Simulation summary

- IrKCs2F6 (No. 225), (110) facet, film thickness 12.8 Å: r²SCAN+SOC surface energy 0.4 J/m²
- CaBi2S4 (Cmcm): r²SCAN+rVV10 energy above hull 49 meV/atom, cohesive energy 3.79 eV/atom, density 5.58 g/cm³, formation energy with spin-orbit coupling -0.886 eV/atom
- In0.125Ga0.875As/ZnS0.625Se0.125Te0.25 on GaAs(110): HSE06 + SOC (remark: this method failed a lab check: barrier for electrons) electron barrier from the first layer into the second 0.209 eV
- HfAg2GeO5 (No. 2): r²SCAN calculated band gap 1.6 eV
- AlPt2Mg (No. 225): r²SCAN permittivity at 633 nm (ε1) -7.4, permittivity at 633 nm (ε2) 8.8
- Ni5Rh6Ir (Cmmm): r²SCAN resistivity times mean free path along worst axis 8.07 ×10⁻¹⁶ Ω m², spin polarisation of current -14 %
- Zn8Cu4Ti (No. 139): r²SCAN density 7.80 g/cm³
- ordered AlAs0.2Sb0.8 (No. 160), -2.4% biaxial strain parallel to (0001): r²SCAN (remark: without LO-TO splitting) highest zone-center phonon 369 cm⁻¹
- Pd4La3Si4 (No. 71): r²SCAN+SOC (remark: doubtful: it includes the strain energy of another functional's geometry) formation energy -1.0 eV per atom
- CmH2Cl (No. 164): r²SCAN+rVV10 energy above hull 0.0 meV/atom, cohesive energy 3.86 eV/atom, density 7.70 g/cm³, net moment 0.00 μB per formula unit, formation energy with spin-orbit coupling -1.322 eV/atom
- β-cobalt pyroarsenate (No. 12), pressure: 10 GPa: HISS lowest optical phonon at the zone centre (negative if imaginary) -447.0 cm⁻¹
- MoLa2N4 (No. 14), (011) facet, top layer N, then N and LaN: r²SCAN surface energy 1.1 J/m²
- BaLi2S2 (No. 139): r²SCAN formation energy -1.9 eV per atom
- Sr3Li4Ge2N6 (No. 12): r²SCAN rms displacement along one axis at 0 K (Li) 0.081 Å, rms displacement along one axis at 0 K (Sr) 0.044 Å, rms displacement along one axis at 0 K (Ge) 0.035 Å, rms displacement along one axis at 0 K (N) 0.059 Å
- junction between GaP and Al0.375Ga0.625As0.0625P0.9375, pseudomorphic on GaP(110): HSE06 + SOC electron barrier from the first layer into the second -0.235 eV, hole barrier from the first layer into the second 0.151 eV, calculated first layer's gap 2.218 eV, calculated second layer's gap 2.135 eV
- PdIr2V (No. 40): r²SCAN magnetic moment 0.0 μB per atom
- BiLuBa2O6 (No. 148), conduction-band electrons: r²SCAN + SOC Seebeck coefficient at 600 K (doping 1e+18 per cm³) -473 μV/K, Seebeck coefficient at 600 K (doping 1e+19 per cm³) -281 μV/K, Seebeck coefficient at 600 K (doping 1e+20 per cm³) -140 μV/K, Seebeck coefficient at 600 K (doping 1e+21 per cm³) -70 μV/K
- trinickel silicide (Ni3Si) (No. 194), (10-10) facet, spin polarisation off: r²SCAN surface energy 2.1 J/m²
- YLaO2Se (No. 11), temp. 600 K: r²SCAN frequency below which heat is carried (50%) 58 cm-1, frequency below which heat is carried (90%) 324 cm-1
- Ta2CaF11 (No. 72): HSE06 calculated band gap 0.0 eV
- Y2PdO4 (Pbca): r²SCAN shifted to the HSE06 gap refractive index at 589 nm (along a) 2.74, refractive index at 589 nm (along b) 2.78, refractive index at 589 nm (along c) 2.05
- MnFe2Ge3 (Cmmm), neutral Ge vacancy, site 2b at 0.5 0 0, Ge-rich: r²SCAN formation energy 2.0 eV
- CaBr2 (Pnma): PBEsol calculated band gap 4.6 eV
- lanthanum oxyiodide (LaOI) (No. 129): r²SCAN+rVV10 electron effective mass 0.92 electron masses
- Ti8C5 (No. 166): r²SCAN states at the Fermi level per eV per atom of its element (Ti 3d) 0.50, states at the Fermi level per eV per atom of its element (C 2p) 0.040
- Cs5SiAs3 (No. 62): r²SCAN+rVV10 shifted to the HSE06 gap refractive index at 589 nm (along a) 3.42, refractive index at 589 nm (along b) 2.47, refractive index at 589 nm (along c) 3.55
- Au3Mg6Ba (No. 11): r²SCAN formation energy -0.5 eV per atom
- SnGaNi (No. 216): r²SCAN+rVV10 density of states within about 0.2 eV of the Fermi level 0.312 states/eV per atom, mean Fermi velocity 10.47 10⁵ m/s, Drude plasma energy (mean over directions) 7.403 eV, resistivity times mean free path, ρλ (mean over directions) 9.820 10⁻¹⁶ Ω m²
- VSnF4 (No. 15): r²SCAN + SOC orbital moments (spins along b, V) -0.026 μB
- Be2Ni (No. 63): r²SCAN volume 8 Å³ per atom
- IrRhY2Si4 (No. 38): r²SCAN electrons per atom (filled shells, Y 4d) 2.1, band centre from the Fermi level (filled shells, Y 4d) -2.66 eV, electrons per atom (filled shells, Rh 4d) 8.4, band centre from the Fermi level (filled shells, Rh 4d) -3.32 eV, electrons per atom (filled shells, Ir 5d) 8.2, band centre from the Fermi level (filled shells, Ir 5d) -3.55 eV
- PdMnTe (No. 160), Fe_Mn defect, on 1 of 8 sublattice sites: PBEsol+DMFT largest lasting moment of a d shell in the paramagnet 4.184 μB, largest instantaneous moment of a d shell 4.242 μB